First-principles data

## Ba₂HgS₃ in Pnma, no. 62
r²SCAN+rVV10 results
unit cell volume: 669.8 Å³
number of formula units Z: 4

## PbCdS₂ in Cm, no. 8
vdW-DF-cx results
unit cell volume: 184.3 Å³
number of atoms in the cell: 8
volume per atom: 23.04 Å³

## ordered Cd₀.₅Zn₀.₅S₀.₅Se₀.₅ in P4̄m2, no. 115
r²SCAN results
unit cell volume: 191.4 Å³
number of atoms in the cell: 8
volume per atom: 23.93 Å³

## RbBiZnTe₃ in P2₁/m, no. 11
r²SCAN+rVV10 results
unit cell volume: 436.2 Å³
number of atoms in the cell: 12

## BaIr₂Cu in Cm, no. 8
SevenNet-l3i5 (machine-learned potential) results
unit cell volume: 179.6 Å³
number of atoms in the cell: 8

## Zr₄Co₄ZnAg in C2/m, no. 12
r²SCAN results
unit cell volume (Z = 2): 319.5 Å³
volume per atom: 15.97 Å³

## Sr₂RhTaO₆ in I4/m, no. 87
r²SCAN results
unit cell volume: 250.2 Å³
number of formula units Z: 2

## YCu₂Si in P6₃/mmc, no. 194
HSE results
unit cell volume: 133.9 Å³
number of atoms in the cell: 8